Q: What does an estimate of Ce³⁺'s light (r2SCAN+U ΔSCF and a learned potential's force constants, scaled to measurement) give for GdInBr6 (space group C2)?
A: The estimated energy of Ce³⁺'s 5d-4f emission is 2.66 eV.

Task: estimate the an estimate of Ce³⁺'s light (r2SCAN+U ΔSCF and a learned potential's force constants, scaled to measurement) result for langasite-type Sr₃Al₃TaSi₂O₁₄.
Answer: estimated energy of Ce³⁺'s 5d-4f emission 3.44 eV

Q: What does an estimate of Ce³⁺'s light (r2SCAN+U ΔSCF and a learned potential's force constants, scaled to measurement) give for Cs₂NaYBr₆ (space group P2₁/c)?
A: The estimated energy of Ce³⁺'s 5d-4f emission is 3.38 eV.

Q: What does an estimate of Ce³⁺'s light (r2SCAN+U ΔSCF and a learned potential's force constants, scaled to measurement) give for Gd₃(BO₃)₂F₃ (space group C2/c)?
A: The estimated energy of Ce³⁺'s 5d-4f emission is 3.74 eV.